Q: What does r2SCAN give for Li<sub>2</sub>NiCoO<sub>4</sub> in Imma?
A: The cell volume (32 atoms) is 259.5 Å³.

Task: estimate the vdW-DF-cx result for Sr<sub>2</sub>CaWO<sub>6</sub> in P2<sub>1</sub>/c.
Answer: cell volume (20 atoms) 275.0 Å³

Task: estimate the PBEsol result for CsRbNbCl<sub>4</sub>Br<sub>2</sub> in I-4m2.
Answer: cell volume 538.8 Å³ and number of formula units Z 2

Task: estimate the PBE result for TaCu5 in P6322.
Answer: cell volume 156.1 Å³ and number of atoms in the cell 12

Task: estimate the PBEsol result for PtSTe in P3m1.
Answer: cell volume 60.45 Å³ and number of formula units Z 1

Task: estimate the PET-OMAD-S (machine-learned potential) result for ScInSe3 in P21/m.
Answer: cell volume (Z = 2) 266.9 Å³

Q: What does PBE give for O3-NaTiS<sub>2</sub>?
A: The cell volume (hexagonal axes, 12 atoms) is 220.8 Å³.

Task: estimate the SevenNet-l3i5 (machine-learned potential) result for La<sub>2</sub>CoCrO<sub>6</sub> in R-3.
Answer: cell volume (hexagonal axes, Z = 3) 365.2 Å³ and volume per atom 12.17 Å³

Q: What does rev-vdW-DF2 give for NaInClBr in Amm2?
A: The cell volume is 233.5 Å³ and the number of formula units Z is 2.

Q: What does SCAN give for CdZnS<sub>2</sub> in P-4m2?
A: The cell volume is 88.15 Å³ and the number of formula units Z is 1.

Q: What does HSE06 give for Tl<sub>3</sub>BiTe<sub>4</sub> in I4/mmm?
A: The cell volume is 536.3 Å³, the number of atoms in the cell is 16 and the volume per atom is 33.52 Å³.

Q: What does r2SCAN give for LuPd<sub>2</sub>Ge in Pnma?
A: The cell volume (Z = 4) is 281.6 Å³ and the volume per atom is 17.60 Å³.

Task: estimate the r2SCAN result for WTa<sub>2</sub>Ru<sub>5</sub> in Fmm2.
Answer: cell volume (Z = 4) 477.1 Å³

Q: What does PBE give for Ta<sub>2</sub>VC<sub>2</sub> in R-3m?
A: The cell volume (hexagonal axes, Z = 3) is 180.0 Å³.

Task: estimate the r2SCAN+rVV10 result for Li3Be2I7 in C2/m.
Answer: cell volume 2202 Å³, number of atoms in the cell 72 and volume per atom 30.58 Å³

Task: estimate the BEEF-vdW result for SrLi<sub>2</sub>O<sub>2</sub> in I4<sub>1</sub>/amd.
Answer: cell volume (20 atoms) 283.4 Å³ and volume per atom 14.17 Å³

Q: What does mBEEF give for LiSnAs in R-3m?
A: The cell volume (hexagonal axes) is 392.4 Å³ and the number of atoms in the cell is 18.

Task: estimate the PBEsol result for WMo<sub>3</sub> in C2/m.
Answer: cell volume (8 atoms) 123.4 Å³

Task: estimate the PBEsol result for rhombohedral BiFeO3 in R3c.
Answer: cell volume (hexagonal axes) 363.5 Å³ and number of atoms in the cell 30

Task: estimate the r2SCAN result for TcRhGeAs in Pmn21.
Answer: cell volume (Z = 2) 122.1 Å³

Task: estimate the r2SCAN+rVV10 result for MnCl<sub>2</sub> in Pnnm.
Answer: cell volume (6 atoms) 129.8 Å³

Task: estimate the r2SCAN result for Dy<sub>2</sub>SiTe in R-3m.
Answer: cell volume (hexagonal axes) 327.6 Å³ and number of atoms in the cell 12

Task: estimate the r2SCAN+rVV10 result for K<sub>3</sub>V<sub>5</sub>O<sub>14</sub> in P-1.
Answer: cell volume 627.0 Å³ and number of formula units Z 2

Task: estimate the HSE06 result for CaAg<sub>2</sub>Se<sub>2</sub> in P-3m1.
Answer: cell volume 116.8 Å³, number of atoms in the cell 5 and volume per atom 23.36 Å³

Q: What does PET-MAD-S 1.6 (machine-learned potential) give for NbPt<sub>2</sub> in I4/mmm?
A: The cell volume is 97.55 Å³ and the number of formula units Z is 2.

Task: estimate the r2SCAN result for D022 NbPd<sub>3</sub> in I4/mmm.
Answer: cell volume 122.2 Å³, number of formula units Z 2 and volume per atom 15.27 Å³

Q: What does r2SCAN+U give for monoclinic DyCu(TeO3)2Cl in No. 14?
A: The cell volume is 727.8 Å³ and the number of atoms in the cell is 44.

Q: What does r2SCAN give for Sn<sub>4</sub>SbTe<sub>2</sub> in R3m?
A: The cell volume (hexagonal axes) is 2065 Å³ and the number of formula units Z is 9.

Task: estimate the r2SCAN result for CaCoSi<sub>2</sub> in Cmcm.
Answer: cell volume 265.6 Å³, number of atoms in the cell 16 and volume per atom 16.60 Å³

Task: estimate the r2SCAN+rVV10 result for BaCa<sub>2</sub>I<sub>6</sub> in P-31m.
Answer: cell volume 403.7 Å³, number of formula units Z 1 and volume per atom 44.86 Å³

Task: estimate the r2SCAN result for Ce<sub>3</sub>Cu<sub>4</sub>As<sub>4</sub>O<sub>2</sub> in I4/mmm.
Answer: cell volume (Z = 2) 446.9 Å³

Q: What does vdW-DF3-opt1 give for GeS<sub>2</sub> in I4<sub>1</sub>/amd?
A: The cell volume (12 atoms) is 246.8 Å³ and the volume per atom is 20.56 Å³.